First-principles data

Compound; Space group; Functional; Remark; Result
osmium digermanide; C2/m, No. 12; revTPSS; -; cell volume V (12 atoms) 185.0 Å³
TiSiO4; P63mc; HSE06 hybrid DFT; -; "unit cell volume 243.6 Å³; number of formula units Z 2"
SrPbZn2O2S2; P3m1; rVV10; -; "volume of the unit cell (Z = 1) 158.7 Å³; volume per atom 19.84 Å³"
zirconium diselenide; P4₂/nmc, No. 137; DFT (PBEsol); -; "volume of the unit cell 139.7 Å³; number of formula units Z 2"
Al3InB4Sb6As2; Cm; rev-vdW-DF2; -; "cell volume 734.1 Å³; number of formula units Z 2; volume per atom 22.94 Å³"
L10 FePt; P4/mmm; MS2; -; volume of the unit cell (2 atoms) 27.04 Å³
silver indium selenide; R-3m, No. 166; DFT-LDA; -; "cell volume V (hexagonal axes) 257.2 Å³; number of atoms in the cell 12; volume per atom 21.43 Å³"
VFe₅S₈; Pm, No. 6; CHGNet 0.3.0 (machine-learned potential); -; "conventional cell volume 226.1 Å³; number of atoms in the cell 14; volume per atom 16.15 Å³"
K₂PdSe₁₀; Pbam, No. 55; MS2; -; unit cell volume (52 atoms) 1566 Å³
zinc blende ZnSe; -; DFT (PBEsol); -; cell volume (Z = 4) 178.8 Å³
tellurium dibromide; P4₂/mnm, No. 136; r²SCAN+D3(BJ); -; volume of the unit cell (Z = 2) 253.9 Å³
Pb₂HgSnSe₄; P2/m, No. 10; DFT (PBEsol); -; "volume of the conventional unit cell 210.6 Å³; number of formula units Z 1"
YCoNiAs₂; P4/nmm, No. 129; MACE-MPA-0 (machine-learned potential); -; "unit cell volume (10 atoms) 158.9 Å³; volume per atom 15.89 Å³"
Ti₃Mo; Immm, No. 71; PET-OMAD-S (machine-learned potential); -; "volume of the unit cell 128.0 Å³; number of atoms in the cell 8"
bismuth phosphate; C2, No. 5; r2SCAN meta-GGA; -; "unit cell volume 162.5 Å³; number of atoms in the cell 12; volume per atom 13.54 Å³"
LuMgIn; P-62m, No. 189; DFT (PBE); -; "unit cell volume (Z = 3) 221.3 Å³; volume per atom 24.59 Å³"
Sr₂ScO₃Cl; I4mm, No. 107; r2SCAN meta-GGA; -; "unit cell volume 252.6 Å³; number of atoms in the cell 14"
LaMg₂VN₄; P3₁21, No. 152; r2SCAN meta-GGA; -; unit-cell volume (Z = 3) 325.9 Å³
Pt3Ag5; Cmmm; r2SCAN meta-GGA; -; volume of the unit cell (16 atoms) 262.2 Å³
AgInAl5; P4/mmm; HSE06 hybrid DFT; -; "volume of the unit cell 135.9 Å³; number of formula units Z 1"
BiSbSeTe₂; R3m, No. 160; revPBE+D3(BJ); -; unit-cell volume (hexagonal axes, 15 atoms) 449.8 Å³
Ru₃Co₄Rh; Pmm2, No. 25; DFT (PBEsol); -; cell volume (Z = 1) 95.10 Å³
LaAgO; P4/nmm, No. 129; BLYP; -; "cell volume 137.5 Å³; number of atoms in the cell 6"
TiNbCo6; P4/mmm; DFT-LDA; -; "conventional cell volume 87.51 Å³; number of atoms in the cell 8; volume per atom 10.94 Å³"
PrPaO₄; Pbcm, No. 57; r2SCAN meta-GGA; -; unit cell volume (Z = 4) 360.0 Å³
Bi₄As₂Te₃; P-3m1, No. 164; HSE06+D3; -; volume of the conventional unit cell (Z = 1) 261.2 Å³
B1 cadmium sulfide; -; PET-OMAD-S (machine-learned potential); -; "cell volume 157.8 Å³; number of atoms in the cell 8; volume per atom 19.73 Å³"
B₆N₅Sb; Cm, No. 8; DFT-LDA; -; "conventional cell volume (24 atoms) 291.1 Å³; volume per atom 12.13 Å³"
Hf₄ZrN₅; Immm, No. 71; MACE-MPA-0 (machine-learned potential); -; unit cell volume (20 atoms) 235.4 Å³
MnLi₄Au; Cmmm, No. 65; SevenNet-l3i5 (machine-learned potential); not the ground state; volume of the conventional unit cell (Z = 2) 184.4 Å³
PdCu₉Au₂; P4/mmm, No. 123; r2SCAN meta-GGA; -; "unit cell volume 153.5 Å³; number of atoms in the cell 12; volume per atom 12.79 Å³"
gallium(III) sulfide; R-3m, No. 166; rVV10; -; unit cell volume (hexagonal axes, Z = 3) 293.9 Å³